## orthorhombic CrSnO4B (space group Pnma), at T = 600 K
r2SCAN+U results
lattice thermal conductivity κL of an individual 100 nm crystallite along the a axis: 2.5 W/mK
b-axis lattice thermal conductivity of a single 100 nm grain: 3.9 W/mK
κL ∥ c (within one 100 nm grain): 2.7 W/mK

## orthorhombic BeHgTe2 (space group Pmc2_1), at T = 300 K
r2SCAN+rVV10 results
lattice thermal conductivity κL of an individual 100 nm crystallite along the a axis: 2.0 W/mK
b-axis lattice thermal conductivity of a single 100 nm grain: 0.89 W/mK
κL ∥ c (within one 100 nm grain): 0.95 W/mK

## Bi2MgHfO6 (space group P21/c), at 300 K
DFT (r2SCAN) results
lattice thermal conductivity κL of an individual 100 nm crystallite along the a axis: 1.6 W/mK
b-axis lattice thermal conductivity of a single 100 nm grain: 1.5 W/mK
κL ∥ c (within one 100 nm grain): 1.5 W/mK

## rhombohedral WMnMg2O6 (space group R3), at T = 300 K
r2SCAN+U results
lattice thermal conductivity κL of an individual 100 nm crystallite along the a axis: 3.8 W/mK
b-axis lattice thermal conductivity of a single 100 nm grain: 3.8 W/mK
κL ∥ c (within one 100 nm grain): 3.5 W/mK

## tetragonal MgNaSb (space group P4/nmm), at T = 300 K
r2SCAN+rVV10 results
lattice thermal conductivity κL of an individual 100 nm crystallite along the a axis: 2.4 W/mK
b-axis lattice thermal conductivity of a single 100 nm grain: 2.4 W/mK
κL ∥ c (within one 100 nm grain): 1.0 W/mK

## monoclinic ZnNaKP2O7 (space group P2_1/c), at T = 300 K
DFT (r2SCAN) results
lattice thermal conductivity κL of an individual 100 nm crystallite along the a axis: 1.0 W/mK
b-axis lattice thermal conductivity of a single 100 nm grain: 0.76 W/mK
κL ∥ c (within one 100 nm grain): 0.68 W/mK

## ortho-II YBCO6.5, at T = 300 K
DFT (r2SCAN) results
remark: metallic, and in good metals electrons carry most of the heat; the lattice part leaves out scattering by electrons, so may be too high
lattice thermal conductivity κL of an individual 100 nm crystallite along the a axis: 3.4 W/mK
b-axis lattice thermal conductivity of a single 100 nm grain: 2.6 W/mK
κL ∥ c (within one 100 nm grain): 0.89 W/mK

## Nd4Si2O7Se3 (space group I41/amd), at 600 K
DFT (r2SCAN) results
lattice thermal conductivity κL of an individual 100 nm crystallite along the a axis: 0.89 W/mK
b-axis lattice thermal conductivity of a single 100 nm grain: 0.89 W/mK
κL ∥ c (within one 100 nm grain): 0.67 W/mK